DFT results

With r²SCAN, we obtain for GaMo3NPt in P2_13 an ωp of 1.17 eV, an rms electron group velocity at EF of 1.21 ×10⁵ m/s and an electrical resistivity times electron MFP of 47.3 ×10⁻¹⁶ Ω m².

With r²SCAN, we obtain for δ2-MoN an ωp of 8.29 eV, an rms electron group velocity at EF of 7.66 ×10⁵ m/s, an electrical resistivity times electron MFP of 5.68 ×10⁻¹⁶ Ω m², a minimum plasma energy ħω_p of 6.84 eV, a largest intraband plasma frequency of 8.93 eV and a resistivity × MFP along the best axis of 4.89 ×10⁻¹⁶ Ω m².

With r²SCAN, we obtain for Ba2Ga3Mg4Zn in P-4m2 an ωp of 3.97 eV, an rms electron group velocity at EF of 4.81 ×10⁵ m/s, an electrical resistivity times electron MFP of 16.7 ×10⁻¹⁶ Ω m², a minimum plasma energy ħω_p of 3.42 eV, a largest intraband plasma frequency of 4.21 eV and a resistivity × MFP along the best axis of 14.5 ×10⁻¹⁶ Ω m².

With r²SCAN, we obtain for PdRh4V5 in P4/mmm an ωp of 5.10 eV, an rms electron group velocity at EF of 3.91 ×10⁵ m/s, an electrical resistivity times electron MFP of 8.01 ×10⁻¹⁶ Ω m², a minimum plasma energy ħω_p of 4.40 eV, a largest intraband plasma frequency of 5.42 eV and a resistivity × MFP along the best axis of 6.87 ×10⁻¹⁶ Ω m².

Calculations on NiRhY6 in Pmc2_1 with r²SCAN yield an ωp of 1.28 eV, an rms electron group velocity at EF of 1.36 ×10⁵ m/s, an electrical resistivity times electron MFP of 45.9 ×10⁻¹⁶ Ω m², a minimum plasma energy ħω_p of 1.13 eV, a largest intraband plasma frequency of 1.38 eV and a resistivity × MFP along the best axis of 39.9 ×10⁻¹⁶ Ω m².

With r²SCAN, we obtain for Li2PdAuCd4 in P4/mmm an ωp of 7.52 eV, an rms electron group velocity at EF of 11.5 ×10⁵ m/s, an electrical resistivity times electron MFP of 10.3 ×10⁻¹⁶ Ω m², a minimum plasma energy ħω_p of 7.38 eV, a largest intraband plasma frequency of 7.60 eV and a resistivity × MFP along the best axis of 10.0 ×10⁻¹⁶ Ω m².

Calculations on Mg12Y in I4/mmm with r²SCAN yield an ωp of 4.53 eV, an rms electron group velocity at EF of 7.19 ×10⁵ m/s, an electrical resistivity times electron MFP of 18.4 ×10⁻¹⁶ Ω m², a minimum plasma energy ħω_p of 4.05 eV, a largest intraband plasma frequency of 5.38 eV and a resistivity × MFP along the best axis of 13.8 ×10⁻¹⁶ Ω m².

With r²SCAN, we obtain for As2BaLaPt2 in P-3m1 an ωp of 3.46 eV, an rms electron group velocity at EF of 7.16 ×10⁵ m/s, an electrical resistivity times electron MFP of 29.7 ×10⁻¹⁶ Ω m², a minimum plasma energy ħω_p of 0.56 eV, a largest intraband plasma frequency of 4.22 eV and a resistivity × MFP along the best axis of 20.0 ×10⁻¹⁶ Ω m².

With r²SCAN, we obtain for AsIrO6Zn in P-31c an ωp of 0.51 eV, an rms electron group velocity at EF of 1.42 ×10⁵ m/s, an electrical resistivity times electron MFP of 285 ×10⁻¹⁶ Ω m², a minimum plasma energy ħω_p of 0.09 eV, a largest intraband plasma frequency of 0.63 eV and a resistivity × MFP along the best axis of 193 ×10⁻¹⁶ Ω m².

With r²SCAN, we obtain for GeLa4Rh3 in Pmm2 an ωp of 2.77 eV, an rms electron group velocity at EF of 3.66 ×10⁵ m/s, an electrical resistivity times electron MFP of 24.7 ×10⁻¹⁶ Ω m², a minimum plasma energy ħω_p of 2.28 eV, a largest intraband plasma frequency of 2.98 eV and a resistivity × MFP along the best axis of 21.4 ×10⁻¹⁶ Ω m².

Calculations on FeRhScSi2 in I-4m2 with r²SCAN yield an ωp of 3.14 eV, an rms electron group velocity at EF of 3.70 ×10⁵ m/s, an electrical resistivity times electron MFP of 19.5 ×10⁻¹⁶ Ω m², a minimum plasma energy ħω_p of 2.89 eV, a largest intraband plasma frequency of 3.58 eV and a resistivity × MFP along the best axis of 15.5 ×10⁻¹⁶ Ω m².

With r²SCAN, we obtain for GdThPd2 in Amm2 an ωp of 4.19 eV, an rms electron group velocity at EF of 4.65 ×10⁵ m/s, an electrical resistivity times electron MFP of 14.1 ×10⁻¹⁶ Ω m², a minimum plasma energy ħω_p of 3.89 eV, a largest intraband plasma frequency of 4.47 eV and a resistivity × MFP along the best axis of 12.6 ×10⁻¹⁶ Ω m².

Calculations on Ni4SSe3 in Pmn2_1 with r²SCAN yield an ωp of 2.00 eV, an rms electron group velocity at EF of 1.91 ×10⁵ m/s, an electrical resistivity times electron MFP of 25.8 ×10⁻¹⁶ Ω m², a minimum plasma energy ħω_p of 1.49 eV, a largest intraband plasma frequency of 2.61 eV and a resistivity × MFP along the best axis of 16.8 ×10⁻¹⁶ Ω m².

With r²SCAN, we obtain for GeSnTb in Cmcm an ωp of 5.20 eV, an rms electron group velocity at EF of 7.85 ×10⁵ m/s, an electrical resistivity times electron MFP of 15.5 ×10⁻¹⁶ Ω m², a minimum plasma energy ħω_p of 3.21 eV, a largest intraband plasma frequency of 6.51 eV and a resistivity × MFP along the best axis of 10.4 ×10⁻¹⁶ Ω m².

Calculations on Au2CuMg in Fm-3m with r²SCAN yield an ωp of 8.67 eV, an rms electron group velocity at EF of 12.9 ×10⁵ m/s and an electrical resistivity times electron MFP of 8.52 ×10⁻¹⁶ Ω m².

Calculations on HgIn2Te2 in P2_1/m with r2SCAN+rVV10 yield an ωp of 4.28 eV, an rms electron group velocity at EF of 7.86 ×10⁵ m/s, an electrical resistivity times electron MFP of 22.3 ×10⁻¹⁶ Ω m², a minimum plasma energy ħω_p of 3.96 eV, a largest intraband plasma frequency of 4.72 eV and a resistivity × MFP along the best axis of 18.8 ×10⁻¹⁶ Ω m².